Computed values

## (010) orthorhombic ordered In0.4Ga0.2Al0.4As surface (Imm2, orthorhombic), 8.3 Å film
DFT (r2SCAN) results
surface energy: 0.69 J m⁻²

## (10-2) triclinic PdTl2As4Se8 surface (P-1, triclinic)
r²SCAN+rVV10 results
surface energy: 0.21 J m⁻²